{"compound": "Zr4PtIn3", "space_group": "P4/mmm", "method": "GGA-PBEsol", "calculated Eg [eV]": 0.00}
{"compound": "Au2 Bi1 In2 Sb1", "space_group": "P4̄m2", "system": "+3% biaxial strain in the (001) plane, other dimensions held", "method": "r²SCAN", "calculated Eg [eV]": 0.00}
{"compound": "Ag1 Sb1 Se1", "space_group": "Pnma", "system": "+1.6% uniaxial strain along [001], other dimensions held", "method": "HSE", "calculated Eg [eV]": 0.67}
{"compound": "Se1 Te1 W1", "space_group": "P6̄m2", "method": "HSE", "calculated Eg [eV]": 0.89}
{"compound": "Be2 Na2 O4 Zn1", "space_group": "C2/m", "method": "HSE", "calculated Eg [eV]": 4.20}
{"compound": "Cu6 La1 Si2", "space_group": "P4/mmm", "method": "r²SCAN", "calculated Eg [eV]": 0.00}
{"compound": "α-quartz GeO2", "space_group": "P3121", "method": "HSE", "calculated Eg [eV]": 5.48, "expt.": "band gap = 6.6 eV (hexagonal, quartz type)"}
{"compound": "Cs1 I2 O6 Rb1", "space_group": "Pm", "method": "HSE", "calculated Eg [eV]": 4.33}
{"compound": "ZnGa3", "space_group": "Pm-3m", "method": "r²SCAN", "calculated Eg [eV]": 0.00}
{"compound": "Br10 N1 Re2 Tl3", "space_group": "I4/mmm", "method": "r2SCAN+rVV10", "calculated Eg [eV]": 0.97}
{"compound": "S2 Sc6 Se3 Si1", "space_group": "C2/m", "method": "HSE", "calculated Eg [eV]": 0.00}
{"compound": "V2Mo", "space_group": "P-3m1", "method": "HISS+SOC", "calculated Eg [eV]": 0.00}
{"compound": "C3 Sc4", "space_group": "I4̄3d", "method": "DD-RSH-CAM", "calculated Eg [eV]": 0.82}
{"compound": "F6 Pd1 Tl3", "space_group": "I4/m", "method": "HSE", "calculated Eg [eV]": 1.98}
{"compound": "C18H18N4O10S2", "space_group": "P-1", "method": "HSE", "calculated Eg [eV]": 3.43}
{"compound": "Ba1 Ca1 Ge2 Ni4", "space_group": "P6̄m2", "system": "(112̄0) slab, 8.1 Å film", "method": "r2SCAN+rVV10", "calculated Eg [eV]": 0.00}